Cr³⁺:Cs₂LiInF₆; our DFT code and PySCF (periodic CASCI); E(²E) 1.938 eV; ⁴T_2 absorption band maximum 1.860 eV; emission energy 1.286 eV